When Ti2VMoN4 (P-6m2) is calculated with r2SCAN, the volume is 9.5 Å^3/atom.